ZnSc2SnN4 (zinc scandium tin nitride) in No. 82
functional: DFT-LDA
unit cell volume (Z = 2): 216.5 Å³
volume per atom: 13.53 Å³

Sn3TeSe2 in No. 71
functional: r2SCAN+rVV10
volume of the conventional unit cell (Z = 2): 341.5 Å³

DyNiGe2 in Immm
functional: DFT (PBE)
unit cell volume (Z = 8): 567.7 Å³

Y8Te3 (yttrium telluride) in No. 166
functional: DFT (PBEsol)
cell volume (hexagonal axes): 1007 Å³
number of formula units Z: 3

NiCr2S4 (nickel chromium sulfide) in No. 12
functional: MACE-MPA-0 (machine-learned potential)
volume of the conventional unit cell: 225.0 Å³
number of formula units Z: 2
volume per atom: 16.07 Å³

Ruddlesden-Popper Ba2RuO4
functional: DFT (PBE)
unit cell volume (Z = 2): 221.4 Å³
volume per atom: 15.81 Å³

CrZrS2 (chromium zirconium sulfide) in No. 164
functional: r2SCAN meta-GGA
volume of the unit cell: 68.48 Å³
number of atoms in the cell: 4

KNaBaSn intermetallic in No. 216
functional: B1WC
cell volume V (Z = 4): 552.8 Å³

SrBaO4 in C2/m
functional: r2SCAN meta-GGA
conventional cell volume (12 atoms): 183.0 Å³

Zr6GaSb2 (zirconium gallium antimonide) in No. 189
functional: HISS
unit cell volume (Z = 1): 195.5 Å³

Pb2Sn2Se2STe in No. 47
functional: MACE-MPA-0 (machine-learned potential)
conventional cell volume: 237.2 Å³
number of atoms in the cell: 8
volume per atom: 29.65 Å³

Mg3Cd3As4 (magnesium cadmium arsenide) in No. 111
functional: DFT (PBEsol)
unit cell volume (10 atoms): 243.0 Å³